DFT results

compound	symmetry	system	functional	remark	result
tetragonal MnO₄Rb₃	I-42m	-	HSE06	-	theoretical band gap Eg 3.7 eV
tetragonal O₂PuTeY	I4mm	-	r2SCAN	-	density-of-states mass of conduction electrons 3.2 m_e; effective density of states in the conduction band at 300 K 1.4e+20 cm^-3; separation between the lowest conduction band and the next one of the same spin 0.11 eV; energy separation to the opposite-spin conduction band minimum 0.90 eV; hole eff. mass 7.0 m_e; mdh* 10 m_e
CdMg3S3Se	R3m	-	r2SCAN	-	harmonic mean of the directional hole effective masses 0.582 m_e
monoclinic LiO₂Pr	P2₁/c	Li self-interstitial	DD-RSH-CAM	further charges may be stable; 4f levels left out	E(0/+) - E_VBM 5.39 eV; E_CBM - E(0/+) 0.85 eV